Calculations on tetragonal Mn6CoAl (P4/mmm, No. 123) with DFT (PBEsol) (remark: doubtful) yield a unit cell volume (8 atoms) of 88.45 Å³.
With SOGGA, we obtain for monoclinic Ca3Zn2As4 (C2/m, No. 12) a volume of the unit cell (Z = 2) of 383.8 Å³.
With r2SCAN meta-GGA, we obtain for tetragonal CsIrGa4Sb2 (P4/mmm, No. 123) a conventional cell volume (8 atoms) of 205.1 Å³.
Calculations on orthorhombic CrB4 (Immm, No. 71) with DFT (PBEsol) yield a unit-cell volume of 72.77 Å³ and a number of formula units Z of 2.
Calculations on tetragonal Ag3LaZr2 (P4/mmm, No. 123) with BEEF-vdW yield a volume of the unit cell of 138.4 Å³ and a number of formula units Z of 1.
Calculations on monoclinic Y3RuSe (P2_1/m, No. 11) with r2SCAN+rVV10 yield a unit-cell volume (Z = 2) of 259.6 Å³.
With r2SCAN+U, we obtain for orthorhombic Rb2VO(P2O7) (P2_12_12_1, No. 19) a unit cell volume (52 atoms) of 836.7 Å³.
Calculations on orthorhombic KLu2F7 (Cmmm, No. 65) with r2SCAN meta-GGA yield a unit-cell volume of 321.2 Å³ and a number of atoms in the cell of 20.
With HSE06 hybrid DFT, we obtain for Heusler YCu2In (Fm-3m, No. 225) a conventional cell volume of 292.5 Å³ and a number of atoms in the cell of 16.
With r2SCANh, we obtain for anatase TiO2 (I41/amd) a volume of the unit cell of 135.6 Å³, a number of atoms in the cell of 12 and a volume per atom of 11.30 Å³.
Calculations on monoclinic NaCrP2O7 (P2_1, No. 4) with PBE+U yield a cell volume V (Z = 2) of 271.5 Å³ and a volume per atom of 12.34 Å³.
Calculations on Y6Ni2Rh (Immm) with r2SCAN meta-GGA yield a unit cell volume (Z = 4) of 857.9 Å³.
With r2SCAN meta-GGA, we obtain for Ni8In2Bi (P4/mmm) a unit cell volume (11 atoms) of 151.5 Å³.
With DFT (PBEsol), we obtain for Co3Ge2 (P-6m2) a conventional cell volume of 62.72 Å³ and a number of atoms in the cell of 5.
Calculations on Cr2PdCu (P4/mmm) with r2SCAN meta-GGA yield a volume of the unit cell (Z = 1) of 55.65 Å³ and a volume per atom of 13.91 Å³.
With r2SCAN+rVV10, we obtain for monoclinic C20H10F2N2O2 (P2_1/c, No. 14) a volume of the unit cell of 667.4 Å³ and a number of formula units Z of 2.
With DFT (PBE), we obtain for NaCl-type TlBr a cell volume V of 308.5 Å³, a number of formula units Z of 4 and a volume per atom of 38.56 Å³.
With rMS-RPBEl, we obtain for orthorhombic NbW (Cmmm, No. 65) a unit cell volume of 66.52 Å³ and a number of formula units Z of 2.
With r2SCAN+U, we obtain for orthorhombic VSbO5 (Pnma, No. 62) a cell volume V of 447.2 Å³ and a number of atoms in the cell of 28.
Calculations on rhombohedral In4S3SeTe2 (R3m, No. 160) with HSE06+D3(BJ) yield a conventional cell volume (hexagonal axes) of 729.0 Å³, a number of formula units Z of 3 and a volume per atom of 24.30 Å³.
With r2SCANh, we obtain for zinc-blende GaAs (F-43m) a cell volume (8 atoms) of 180.8 Å³.
With r2SCAN+rVV10, we obtain for rhombohedral Cs4MgCl6 (R-3c, No. 167) a cell volume (hexagonal axes, 66 atoms) of 2266 Å³.
Calculations on 2H delafossite CuAlO2 with DFT (PBEsol) yield a unit cell volume of 79.35 Å³, a number of atoms in the cell of 8 and a volume per atom of 9.919 Å³.
Calculations on hexagonal CoZn3 (P6_3/mmc, No. 194) with r2SCAN+rVV10 yield a unit cell volume of 101.0 Å³ and a number of atoms in the cell of 8.
Calculations on Fe2Pt (P-3m1) with r2SCAN meta-GGA yield a unit-cell volume of 80.58 Å³, a number of atoms in the cell of 6 and a volume per atom of 13.43 Å³.
With PET-OMAD-S (machine-learned potential), we obtain for Pd6TlSb (P4/mmm) a volume of the conventional unit cell of 127.4 Å³ and a number of atoms in the cell of 8.
Calculations on Al2RuO6 (Pnma) with r2SCAN meta-GGA yield a cell volume V of 371.9 Å³ and a number of atoms in the cell of 36.
Calculations on hexagonal TaB2 with PET-OMAD-S (machine-learned potential) yield a conventional cell volume of 27.10 Å³ and a number of formula units Z of 1.
With HSE06 hybrid DFT, we obtain for monoclinic InAl2P3 (Cc, No. 9) a cell volume V (24 atoms) of 529.2 Å³.
Calculations on orthorhombic SiTeO5 (Pna2_1, No. 33) with r2SCAN+rVV10 yield a conventional cell volume of 366.0 Å³ and a number of atoms in the cell of 28.
With r2SCAN meta-GGA, we obtain for orthorhombic Tl2CdF4 (Pbam, No. 55) a conventional cell volume of 261.7 Å³, a number of atoms in the cell of 14 and a volume per atom of 18.69 Å³.
With r2SCAN meta-GGA, we obtain for orthorhombic Sc7Rh2Bi2 (Imm2, No. 44) a cell volume of 502.9 Å³ and a number of atoms in the cell of 22.